Calculated properties

formula; space group; method; result
La₃IrIn₅; P6̄2m, #189; r2SCAN meta-GGA; "intraband plasma frequency 2.48 eV; RMS Fermi velocity 3.76 ×10⁵ m/s; ρ_0λ product 31.9 ×10⁻¹⁶ Ω m²; lowest Drude plasma frequency 1.86 eV; maximum plasma energy ħω_p 2.73 eV; ρλ along the most favorable axis 26.2 ×10⁻¹⁶ Ω m²"
PaZrCo2; Amm2; r2SCAN meta-GGA; "intraband plasma frequency 3.29 eV; RMS Fermi velocity 3.11 ×10⁵ m/s; ρ_0λ product 15.5 ×10⁻¹⁶ Ω m²; lowest Drude plasma frequency 2.88 eV; maximum plasma energy ħω_p 3.79 eV; ρλ along the most favorable axis 12.5 ×10⁻¹⁶ Ω m²"
HfZrSnN; P-6m2; r2SCAN meta-GGA; "intraband plasma frequency 5.44 eV; RMS Fermi velocity 6.75 ×10⁵ m/s; ρ_0λ product 12.2 ×10⁻¹⁶ Ω m²; lowest Drude plasma frequency 3.12 eV; maximum plasma energy ħω_p 6.28 eV; ρλ along the most favorable axis 9.34 ×10⁻¹⁶ Ω m²"
Y3AgGa3; C2/m; r2SCAN meta-GGA; "intraband plasma frequency 2.30 eV; RMS Fermi velocity 3.13 ×10⁵ m/s; ρ_0λ product 32.2 ×10⁻¹⁶ Ω m²; lowest Drude plasma frequency 1.78 eV; maximum plasma energy ħω_p 2.86 eV; ρλ along the most favorable axis 23.1 ×10⁻¹⁶ Ω m²"
Sc₂CuAl₈; P4/mmm, #123; r2SCAN meta-GGA; "intraband plasma frequency 4.75 eV; RMS Fermi velocity 6.28 ×10⁵ m/s; ρ_0λ product 16.1 ×10⁻¹⁶ Ω m²; lowest Drude plasma frequency 3.47 eV; maximum plasma energy ħω_p 5.28 eV; ρλ along the most favorable axis 13.9 ×10⁻¹⁶ Ω m²"
Ni3Zn5; Cmmm; r2SCAN meta-GGA; "intraband plasma frequency 5.40 eV; RMS Fermi velocity 5.59 ×10⁵ m/s; ρ_0λ product 11.1 ×10⁻¹⁶ Ω m²; lowest Drude plasma frequency 4.65 eV; maximum plasma energy ħω_p 6.20 eV; ρλ along the most favorable axis 9.34 ×10⁻¹⁶ Ω m²"
GdIrSi; Pnma, #62; r2SCAN meta-GGA; "intraband plasma frequency 2.53 eV; RMS Fermi velocity 3.75 ×10⁵ m/s; ρ_0λ product 30.7 ×10⁻¹⁶ Ω m²; lowest Drude plasma frequency 2.33 eV; maximum plasma energy ħω_p 2.68 eV; ρλ along the most favorable axis 27.4 ×10⁻¹⁶ Ω m²"
La₃Pt₈Ge; R3m, #160; r2SCAN meta-GGA; "intraband plasma frequency 2.87 eV; RMS Fermi velocity 3.73 ×10⁵ m/s; ρ_0λ product 23.4 ×10⁻¹⁶ Ω m²; lowest Drude plasma frequency 2.79 eV; maximum plasma energy ħω_p 3.02 eV; ρλ along the most favorable axis 21.7 ×10⁻¹⁶ Ω m²"
CuMnPtO₆; C2/c, #15; r2SCAN+U; "intraband plasma frequency 1.19 eV; RMS Fermi velocity 1.57 ×10⁵ m/s; ρ_0λ product 59.4 ×10⁻¹⁶ Ω m²; lowest Drude plasma frequency 0.86 eV; maximum plasma energy ħω_p 1.58 eV; ρλ along the most favorable axis 36.7 ×10⁻¹⁶ Ω m²"
Y₂BiSb; R3̄m, #166; r2SCAN+rVV10; "intraband plasma frequency 2.22 eV; RMS Fermi velocity 7.04 ×10⁵ m/s; ρ_0λ product 71.6 ×10⁻¹⁶ Ω m²; lowest Drude plasma frequency 2.21 eV; maximum plasma energy ħω_p 2.22 eV; ρλ along the most favorable axis 71.5 ×10⁻¹⁶ Ω m²"
Fe3CoPt4; Pmma; r2SCAN meta-GGA; "intraband plasma frequency 5.35 eV; RMS Fermi velocity 4.92 ×10⁵ m/s; ρ_0λ product 12.0 ×10⁻¹⁶ Ω m²; lowest Drude plasma frequency 5.26 eV; maximum plasma energy ħω_p 5.43 eV; ρλ along the most favorable axis 10.9 ×10⁻¹⁶ Ω m²"
Ir4Pt; I4/m; r2SCAN meta-GGA; "intraband plasma frequency 7.76 eV; RMS Fermi velocity 5.82 ×10⁵ m/s; ρ_0λ product 5.08 ×10⁻¹⁶ Ω m²; lowest Drude plasma frequency 7.70 eV; maximum plasma energy ħω_p 7.87 eV; ρλ along the most favorable axis 4.92 ×10⁻¹⁶ Ω m²"
CaRu₂SiAs; I4mm, #107; r2SCAN meta-GGA; "intraband plasma frequency 3.84 eV; RMS Fermi velocity 4.15 ×10⁵ m/s; ρ_0λ product 15.2 ×10⁻¹⁶ Ω m²; lowest Drude plasma frequency 3.71 eV; maximum plasma energy ħω_p 4.08 eV; ρλ along the most favorable axis 12.6 ×10⁻¹⁶ Ω m²"
SrYAuSi3; Fmmm; r2SCAN meta-GGA; "intraband plasma frequency 3.22 eV; RMS Fermi velocity 4.56 ×10⁵ m/s; ρ_0λ product 23.0 ×10⁻¹⁶ Ω m²; lowest Drude plasma frequency 2.78 eV; maximum plasma energy ħω_p 3.78 eV; ρλ along the most favorable axis 16.7 ×10⁻¹⁶ Ω m²"
BaPtAs; I41md; r2SCAN+rVV10; "intraband plasma frequency 3.10 eV; RMS Fermi velocity 4.30 ×10⁵ m/s; ρ_0λ product 23.2 ×10⁻¹⁶ Ω m²; lowest Drude plasma frequency 2.49 eV; maximum plasma energy ħω_p 3.36 eV; ρλ along the most favorable axis 19.5 ×10⁻¹⁶ Ω m²"
Cs₇Au₄At; Cm, #8; r2SCAN meta-GGA; "intraband plasma frequency 1.40 eV; RMS Fermi velocity 2.34 ×10⁵ m/s; ρ_0λ product 63.5 ×10⁻¹⁶ Ω m²; lowest Drude plasma frequency 0.66 eV; maximum plasma energy ħω_p 2.18 eV; ρλ along the most favorable axis 27.6 ×10⁻¹⁶ Ω m²"
Eu₃UO₆; R3̄, #148; r2SCAN meta-GGA; "intraband plasma frequency 0.30 eV; RMS Fermi velocity 0.22 ×10⁵ m/s; ρ_0λ product 132 ×10⁻¹⁶ Ω m²; lowest Drude plasma frequency 0.28 eV; maximum plasma energy ħω_p 0.31 eV; ρλ along the most favorable axis 126 ×10⁻¹⁶ Ω m²"
Pt₁₃In₉; C2/m, #12; r2SCAN meta-GGA; "intraband plasma frequency 3.39 eV; RMS Fermi velocity 4.87 ×10⁵ m/s; ρ_0λ product 22.7 ×10⁻¹⁶ Ω m²; lowest Drude plasma frequency 2.70 eV; maximum plasma energy ħω_p 3.95 eV; ρλ along the most favorable axis 17.3 ×10⁻¹⁶ Ω m²"
TaNbMnFe; F4̄3m, #216; r2SCAN meta-GGA; "intraband plasma frequency 4.08 eV; RMS Fermi velocity 4.16 ×10⁵ m/s; ρ_0λ product 13.4 ×10⁻¹⁶ Ω m²"
Pd₅In₂; Pnma, #62; r2SCAN meta-GGA; "intraband plasma frequency 3.43 eV; RMS Fermi velocity 5.34 ×10⁵ m/s; ρ_0λ product 24.1 ×10⁻¹⁶ Ω m²; lowest Drude plasma frequency 3.24 eV; maximum plasma energy ħω_p 3.56 eV; ρλ along the most favorable axis 22.6 ×10⁻¹⁶ Ω m²"
Mg₂Au₂Zn; Immm, #71; r2SCAN meta-GGA; "intraband plasma frequency 7.42 eV; RMS Fermi velocity 10.7 ×10⁵ m/s; ρ_0λ product 10.0 ×10⁻¹⁶ Ω m²; lowest Drude plasma frequency 6.31 eV; maximum plasma energy ħω_p 8.46 eV; ρλ along the most favorable axis 8.29 ×10⁻¹⁶ Ω m²"
Ta₅Pd₂; I4/mmm, #139; r2SCAN meta-GGA; "intraband plasma frequency 5.04 eV; RMS Fermi velocity 4.63 ×10⁵ m/s; ρ_0λ product 9.28 ×10⁻¹⁶ Ω m²; lowest Drude plasma frequency 2.98 eV; maximum plasma energy ħω_p 5.80 eV; ρλ along the most favorable axis 6.96 ×10⁻¹⁶ Ω m²"
Y₂Pt₃AlSi₄; P4̄m2, #115; r2SCAN meta-GGA; "intraband plasma frequency 4.54 eV; RMS Fermi velocity 7.18 ×10⁵ m/s; ρ_0λ product 18.3 ×10⁻¹⁶ Ω m²; lowest Drude plasma frequency 2.90 eV; maximum plasma energy ħω_p 5.17 eV; ρλ along the most favorable axis 14.9 ×10⁻¹⁶ Ω m²"
Y6AgZn3; P21/m; r2SCAN meta-GGA; "intraband plasma frequency 1.52 eV; RMS Fermi velocity 1.63 ×10⁵ m/s; ρ_0λ product 38.9 ×10⁻¹⁶ Ω m²; lowest Drude plasma frequency 1.34 eV; maximum plasma energy ħω_p 1.63 eV; ρλ along the most favorable axis 35.3 ×10⁻¹⁶ Ω m²"
Hf₃Co₂Ni; Cmmm, #65; r2SCAN meta-GGA; "intraband plasma frequency 3.43 eV; RMS Fermi velocity 3.52 ×10⁵ m/s; ρ_0λ product 15.9 ×10⁻¹⁶ Ω m²; lowest Drude plasma frequency 1.92 eV; maximum plasma energy ħω_p 4.29 eV; ρλ along the most favorable axis 10.3 ×10⁻¹⁶ Ω m²"
HfAu9; C2/m; r2SCAN meta-GGA; "intraband plasma frequency 4.68 eV; RMS Fermi velocity 6.63 ×10⁵ m/s; ρ_0λ product 16.1 ×10⁻¹⁶ Ω m²; lowest Drude plasma frequency 4.23 eV; maximum plasma energy ħω_p 5.08 eV; ρλ along the most favorable axis 14.8 ×10⁻¹⁶ Ω m²"
Sr₃RhAg; P2₁/c, #14; r2SCAN meta-GGA; "intraband plasma frequency 1.77 eV; RMS Fermi velocity 2.83 ×10⁵ m/s; ρ_0λ product 47.0 ×10⁻¹⁶ Ω m²; lowest Drude plasma frequency 1.70 eV; maximum plasma energy ħω_p 1.83 eV; ρλ along the most favorable axis 44.2 ×10⁻¹⁶ Ω m²"
Sc₄CoRh₃; P4/mmm, #123; r2SCAN meta-GGA; "intraband plasma frequency 3.62 eV; RMS Fermi velocity 5.19 ×10⁵ m/s; ρ_0λ product 21.7 ×10⁻¹⁶ Ω m²; lowest Drude plasma frequency 3.34 eV; maximum plasma energy ħω_p 4.12 eV; ρλ along the most favorable axis 18.0 ×10⁻¹⁶ Ω m²"
Bi₂CuMnS₅; Cmc2₁, #36; r2SCAN meta-GGA; "intraband plasma frequency 0.86 eV; RMS Fermi velocity 1.55 ×10⁵ m/s; ρ_0λ product 109 ×10⁻¹⁶ Ω m²; lowest Drude plasma frequency 0.45 eV; maximum plasma energy ħω_p 1.01 eV; ρλ along the most favorable axis 78.5 ×10⁻¹⁶ Ω m²"
VCrRh2; P4/mmm; r2SCAN meta-GGA; "intraband plasma frequency 4.21 eV; RMS Fermi velocity 3.79 ×10⁵ m/s; ρ_0λ product 11.3 ×10⁻¹⁶ Ω m²; lowest Drude plasma frequency 4.09 eV; maximum plasma energy ħω_p 4.45 eV; ρλ along the most favorable axis 10.7 ×10⁻¹⁶ Ω m²"
Ta₂NbCo₉; R3̄m, #166; r2SCAN meta-GGA; "intraband plasma frequency 2.80 eV; RMS Fermi velocity 2.20 ×10⁵ m/s; ρ_0λ product 18.0 ×10⁻¹⁶ Ω m²; lowest Drude plasma frequency 2.58 eV; maximum plasma energy ħω_p 2.91 eV; ρλ along the most favorable axis 17.0 ×10⁻¹⁶ Ω m²"
CoRhPt₆; P4/mmm, #123; r2SCAN meta-GGA; "intraband plasma frequency 6.04 eV; RMS Fermi velocity 4.46 ×10⁵ m/s; ρ_0λ product 6.87 ×10⁻¹⁶ Ω m²; lowest Drude plasma frequency 5.62 eV; maximum plasma energy ħω_p 6.24 eV; ρλ along the most favorable axis 6.57 ×10⁻¹⁶ Ω m²"